DFT results

compound & symmetry & functional & result \\
\hline
La$_{3}$MnGaS$_{7}$ & No. 173 & DFT (r2SCAN) & lanthanum electric field gradient (V$_{zz}$) 10.5 ×10²¹ V/m²; La quadrupolar asymmetry parameter η$_{Q}$ 0.78; La quadrupolar coupling magnitude 52.3 MHz; highest zero-field quadrupole resonance frequency of the La nuclei 10.5 MHz; manganese electric field gradient (V$_{zz}$) -0.51 ×10²¹ V/m²; Mn quadrupolar asymmetry parameter η$_{Q}$ 0.00 \\
Pd$_{3}$V$_{2}$S$_{8}$ & No. 164 & r2SCAN+rVV10 & vanadium electric field gradient (V$_{zz}$) -3.24 ×10²¹ V/m²; V quadrupolar asymmetry parameter η$_{Q}$ 0.00; V quadrupolar coupling magnitude 4.07 MHz; highest zero-field quadrupole resonance frequency of the V nuclei 0.873 MHz \\
Nb4RhPt3 & P4/mmm & DFT (r2SCAN) & rhodium electric field gradient (V$_{zz}$) 2.44 ×10²¹ V/m²; Rh quadrupolar asymmetry parameter η$_{Q}$ 0.00 \\
Sc$_{2}$Hf$_{5}$Zr$_{4}$ & No. 12 & DFT (r2SCAN) & scandium electric field gradient (V$_{zz}$) 0.61 ×10²¹ V/m²; Sc quadrupolar asymmetry parameter η$_{Q}$ 0.52; Sc quadrupolar coupling magnitude 3.23 MHz; highest zero-field quadrupole resonance frequency of the Sc nuclei 0.672 MHz \\
CaRh$_{2}$Ga$_{2}$ & No. 127 & DFT (r2SCAN) & gallium electric field gradient (V$_{zz}$) 4.03 ×10²¹ V/m²; Ga quadrupolar asymmetry parameter η$_{Q}$ 0.96; Ga quadrupolar coupling magnitude 16.7 MHz; highest zero-field quadrupole resonance frequency of the Ga nuclei 9.53 MHz \\
Pd2As & Amm2 & DFT (r2SCAN) & arsenic electric field gradient (V$_{zz}$) 10.4 ×10²¹ V/m²; As quadrupolar asymmetry parameter η$_{Q}$ 0.03; As quadrupolar coupling magnitude 78.0 MHz; highest zero-field quadrupole resonance frequency of the As nuclei 39.0 MHz \\
Sr$_{2}$Ir$_{3}$PtGe$_{4}$ & No. 115 & DFT (r2SCAN) & strontium electric field gradient (V$_{zz}$) 2.40 ×10²¹ V/m²; Sr quadrupolar asymmetry parameter η$_{Q}$ 0.23; Sr quadrupolar coupling magnitude 17.7 MHz; highest zero-field quadrupole resonance frequency of the Sr nuclei 2.93 MHz \\
CsAg$_{3}$Cl$_{6}$ & No. 1 & r2SCAN+rVV10 & cesium electric field gradient (V$_{zz}$) 5.42 ×10²¹ V/m²; Cs quadrupolar asymmetry parameter η$_{Q}$ 0.58; Cs quadrupolar coupling magnitude 0.450 MHz; highest zero-field quadrupole resonance frequency of the Cs nuclei 0.093 MHz \\
K$_{2}$NaBiSb$_{2}$ & No. 72 & r2SCAN+rVV10 & potassium electric field gradient (V$_{zz}$) -0.57 ×10²¹ V/m²; K quadrupolar asymmetry parameter η$_{Q}$ 0.17; K quadrupolar coupling magnitude 0.828 MHz; highest zero-field quadrupole resonance frequency of the K nuclei 0.416 MHz; sodium electric field gradient (V$_{zz}$) 0.23 ×10²¹ V/m²; Na quadrupolar asymmetry parameter η$_{Q}$ 0.93 \\
KCoTaSe$_{3}$ & No. 11 & DFT (r2SCAN) & potassium electric field gradient (V$_{zz}$) -1.71 ×10²¹ V/m²; K quadrupolar asymmetry parameter η$_{Q}$ 0.08; K quadrupolar coupling magnitude 2.50 MHz; highest zero-field quadrupole resonance frequency of the K nuclei 1.25 MHz; cobalt electric field gradient (V$_{zz}$) 5.60 ×10²¹ V/m²; Co quadrupolar asymmetry parameter η$_{Q}$ 0.76 \\
antiperovskite Mn3PdN & Pm-3m & DFT (r2SCAN) & manganese electric field gradient (V$_{zz}$) -6.99 ×10²¹ V/m²; Mn quadrupolar asymmetry parameter η$_{Q}$ 0.00; Mn quadrupolar coupling magnitude 55.8 MHz; highest zero-field quadrupole resonance frequency of the Mn nuclei 16.7 MHz; nitrogen electric field gradient (V$_{zz}$) -0.53 ×10²¹ V/m²; N quadrupolar asymmetry parameter η$_{Q}$ 0.00 \\
CsNdP$_{4}$O$_{12}$ & No. 14 & DFT (r2SCAN) & cesium electric field gradient (V$_{zz}$) -7.08 ×10²¹ V/m²; Cs quadrupolar asymmetry parameter η$_{Q}$ 0.19; Cs quadrupolar coupling magnitude 0.587 MHz; highest zero-field quadrupole resonance frequency of the Cs nuclei 0.125 MHz \\
SrLa$_{6}$Te$_{8}$ & No. 225 & r2SCAN+rVV10 & strontium electric field gradient (V$_{zz}$) 0.00 ×10²¹ V/m²; lanthanum electric field gradient (V$_{zz}$) -1.05 ×10²¹ V/m²; La quadrupolar asymmetry parameter η$_{Q}$ 0.67; La quadrupolar coupling magnitude 5.25 MHz; highest zero-field quadrupole resonance frequency of the La nuclei 1.07 MHz \\
CaPd3O4 & Pm-3n & DFT (r2SCAN) & calcium electric field gradient (V$_{zz}$) 0.00 ×10²¹ V/m²; oxygen electric field gradient (V$_{zz}$) -12.6 ×10²¹ V/m²; O quadrupolar asymmetry parameter η$_{Q}$ 0.00; O quadrupolar coupling magnitude 7.78 MHz; highest zero-field quadrupole resonance frequency of the O nuclei 2.33 MHz \\
Na$_{3}$Ce$_{2}$AcTe$_{6}$ & No. 12 & r2SCAN+rVV10 & actinium electric field gradient (V$_{zz}$) 5.38 ×10²¹ V/m²; Ac quadrupolar asymmetry parameter η$_{Q}$ 0.15 \\
Sr$_{3}$Ga$_{3}$Ge$_{2}$SbO$_{14}$ & No. 150 & DFT (r2SCAN) & antimony electric field gradient (V$_{zz}$) -4.39 ×10²¹ V/m²; Sb quadrupolar asymmetry parameter η$_{Q}$ 0.00; Sb quadrupolar coupling magnitude 57.6 MHz; highest zero-field quadrupole resonance frequency of the Sb nuclei 17.3 MHz \\
Pd$_{4}$Sb & No. 87 & DFT (r2SCAN) & palladium electric field gradient (V$_{zz}$) 4.47 ×10²¹ V/m²; Pd quadrupolar asymmetry parameter η$_{Q}$ 0.61; Pd quadrupolar coupling magnitude 71.3 MHz; highest zero-field quadrupole resonance frequency of the Pd nuclei 20.1 MHz; antimony electric field gradient (V$_{zz}$) 6.25 ×10²¹ V/m²; Sb quadrupolar asymmetry parameter η$_{Q}$ 0.00 \\
LaPt$_{2}$Si$_{2}$ & No. 129 & DFT (r2SCAN) & lanthanum electric field gradient (V$_{zz}$) 3.73 ×10²¹ V/m²; La quadrupolar asymmetry parameter η$_{Q}$ 0.00; La quadrupolar coupling magnitude 18.6 MHz; highest zero-field quadrupole resonance frequency of the La nuclei 3.99 MHz \\
Tl$_{2}$Mg$_{3}$Br$_{8}$ & No. 12 & r2SCAN+rVV10 & thallium electric field gradient (V$_{zz}$) -9.47 ×10²¹ V/m²; Tl quadrupolar asymmetry parameter η$_{Q}$ 0.01 \\
La$_{3}$CoPt & No. 14 & DFT (r2SCAN) & cobalt electric field gradient (V$_{zz}$) 7.43 ×10²¹ V/m²; Co quadrupolar asymmetry parameter η$_{Q}$ 0.81; Co quadrupolar coupling magnitude 75.5 MHz; highest zero-field quadrupole resonance frequency of the Co nuclei 15.0 MHz \\
Ag4ZnCl6 & Cc & r2SCAN+rVV10 & zinc electric field gradient (V$_{zz}$) 1.73 ×10²¹ V/m²; Zn quadrupolar asymmetry parameter η$_{Q}$ 0.83; Zn quadrupolar coupling magnitude 5.10 MHz; highest zero-field quadrupole resonance frequency of the Zn nuclei 1.39 MHz \\
NaVO(PO4) & Pnma & r2SCAN+U & sodium electric field gradient (V$_{zz}$) -1.02 ×10²¹ V/m²; Na quadrupolar asymmetry parameter η$_{Q}$ 0.43; Na quadrupolar coupling magnitude 2.56 MHz; highest zero-field quadrupole resonance frequency of the Na nuclei 1.32 MHz; vanadium electric field gradient (V$_{zz}$) 5.42 ×10²¹ V/m²; V quadrupolar asymmetry parameter η$_{Q}$ 0.22 \\
BaSi$_{2}$P$_{2}$ & No. 105 & DFT (r2SCAN) & phosphorus electric field gradient (V$_{zz}$) -6.47 ×10²¹ V/m²; P quadrupolar asymmetry parameter η$_{Q}$ 0.92 \\
monoclinic ReCeBa₂O₆ & C2/m & r2SCAN+U & barium electric field gradient (V$_{zz}$) -1.29 ×10²¹ V/m²; Ba quadrupolar asymmetry parameter η$_{Q}$ 0.61; Ba quadrupolar coupling magnitude 7.38 MHz; highest zero-field quadrupole resonance frequency of the Ba nuclei 3.91 MHz; rhenium electric field gradient (V$_{zz}$) 0.50 ×10²¹ V/m²; Re quadrupolar asymmetry parameter η$_{Q}$ 0.33 \\
MgPd$_{4}$In$_{3}$ & No. 139 & DFT (r2SCAN) & magnesium electric field gradient (V$_{zz}$) 0.02 ×10²¹ V/m²; palladium electric field gradient (V$_{zz}$) 0.43 ×10²¹ V/m²; Pd quadrupolar asymmetry parameter η$_{Q}$ 0.18; Pd quadrupolar coupling magnitude 6.82 MHz; highest zero-field quadrupole resonance frequency of the Pd nuclei 2.03 MHz \\
monoclinic PuCoCsCl₆ & C2 & r2SCAN+U & cesium electric field gradient (V$_{zz}$) -5.52 ×10²¹ V/m²; Cs quadrupolar asymmetry parameter η$_{Q}$ 0.09; Cs quadrupolar coupling magnitude 0.458 MHz; highest zero-field quadrupole resonance frequency of the Cs nuclei 0.098 MHz; cobalt electric field gradient (V$_{zz}$) 7.86 ×10²¹ V/m²; Co quadrupolar asymmetry parameter η$_{Q}$ 0.13 \\
CaZn2GaSi & I-4m2 & DFT (r2SCAN) & silicon electric field gradient (V$_{zz}$) -3.36 ×10²¹ V/m²; Si quadrupolar asymmetry parameter η$_{Q}$ 0.00 \\
Sr$_{2}$Au$_{4}$SnSb$_{3}$ & No. 115 & r2SCAN+rVV10 & strontium electric field gradient (V$_{zz}$) 1.08 ×10²¹ V/m²; Sr quadrupolar asymmetry parameter η$_{Q}$ 0.59; Sr quadrupolar coupling magnitude 7.97 MHz; highest zero-field quadrupole resonance frequency of the Sr nuclei 1.29 MHz; tin electric field gradient (V$_{zz}$) -19.1 ×10²¹ V/m²; Sn quadrupolar asymmetry parameter η$_{Q}$ 0.00 \\
YAuGa & No. 12 & DFT (r2SCAN) & yttrium electric field gradient (V$_{zz}$) 0.78 ×10²¹ V/m²; gallium electric field gradient (V$_{zz}$) 6.66 ×10²¹ V/m²; Ga quadrupolar asymmetry parameter η$_{Q}$ 0.20; Ga quadrupolar coupling magnitude 27.5 MHz; highest zero-field quadrupole resonance frequency of the Ga nuclei 13.9 MHz \\
Ba$_{3}$GdTiS$_{6}$ & No. 167 & r2SCAN+rVV10 & sulfur electric field gradient (V$_{zz}$) 1.82 ×10²¹ V/m²; S quadrupolar asymmetry parameter η$_{Q}$ 0.75; S quadrupolar coupling magnitude 3.05 MHz; highest zero-field quadrupole resonance frequency of the S nuclei 1.66 MHz \\
C & Fmmm & r2SCAN+rVV10 & carbon electric field gradient (V$_{zz}$) 2.50 ×10²¹ V/m²; C quadrupolar asymmetry parameter η$_{Q}$ 0.00 \\
CuSbTe$_{3}$ & No. 11 & r2SCAN+rVV10 & copper electric field gradient (V$_{zz}$) -4.53 ×10²¹ V/m²; Cu quadrupolar asymmetry parameter η$_{Q}$ 0.22; Cu quadrupolar coupling magnitude 24.1 MHz; highest zero-field quadrupole resonance frequency of the Cu nuclei 12.1 MHz; antimony electric field gradient (V$_{zz}$) -11.7 ×10²¹ V/m²; Sb quadrupolar asymmetry parameter η$_{Q}$ 0.50 \\